formula; space group; system; functional; result
BaGa2Al2; P4/nmm, tetragonal; -; DFT (r2SCAN); "interband imaginary permittivity ε″ at 3 eV 19; interband imaginary permittivity ε″ at 5 eV 4.8"
BaY2Si2O7F2; P-1, triclinic; P incorporated on the Si sublattice (PSi), on the 2i (0.37, 0.75, 0.57) site; DD-RSH-CAM; "transition level (+1/-1) above E_v 7.18 eV; transition level (+1/-1) below E_c 1.86 eV; transition level (-1/-3) above E_v 7.47 eV; transition level (-1/-3) below E_c 1.57 eV"
Ca5N2Se2; C2/m, monoclinic; T = 300 K; DFT (r2SCAN); "cubic-to-harmonic force ratio in percent at classical thermal displacements 16; percent 4-phonon contribution to τ⁻¹ of heat-carrying phonons 18; percentage of lattice thermal conductivity from wave-like tunnelling 18"
Y6N5F; C2/m, monoclinic; -; DFT (r2SCAN); "Y–N nearest-neighbor distance 2.32 angstrom; Y–F nearest-neighbor distance 2.56 angstrom"
Heusler Co2MnSi; -; T = 600 K; DFT (r2SCAN); "cutoff frequency for 50% of the phonon heat transport 156 cm-1; cutoff frequency for 90% of the phonon heat transport 280 cm-1"
YMgRhIr; F-43m, cubic; -; DFT (r2SCAN); "average Bader charge of Y 1.64 e; average Bader charge of Mg 1.59 e; average Bader charge of Rh -1.28 e; average Bader charge of Ir -1.95 e"
LaGdCu2O2Te2; P4mm, tetragonal; -; DFT (r2SCAN); "average Bader charge of La 2.00 e; average Bader charge of Gd 2.05 e; average Bader charge of Cu 0.23 e; average Bader charge of O -1.37 e; average Bader charge of Te -0.89 e"
KLiZrSe3; P21/m; -; r²SCAN+rVV10 shifted to the HSE06 gap; "refractive index at 589 nm for light polarized at 25° to a 2.63; index of refraction at 589 nm for light polarized 43° from the c-axis 2.92; refractive index n_b at 589 nm 3.63"
CsRbK2OCl2; I4mm, tetragonal; -; r²SCAN+rVV10; "in-plane electron effective mass m*_ab 0.46 m₀; electron effective mass along [001] 0.52 m₀"
KPtIn6; P4/mmm, tetragonal; -; DFT (r2SCAN); bulk modulus B_0 48 GPa
ilmenite-type ZnTiO3; -; -; DFT (r2SCAN); "lowest q = 0 optical phonon frequency ν_opt (minus sign if imaginary) 138.1 cm-1; isotropic average of the lattice thermal conductivity tensor at room temperature 6.480 W m⁻¹ K⁻¹; κ_L (⊥ c, 300 K) 6.842 W m⁻¹ K⁻¹; κ_L along the c axis at room temperature 5.757 W m⁻¹ K⁻¹; orientation-averaged phonon thermal conductivity at room temperature for isotopically pure material 6.538 W m⁻¹ K⁻¹"
Ba2Au3AgGa4; C222; -; HISS; DOS within ~0.4 eV of E_F 0.440 states/eV per atom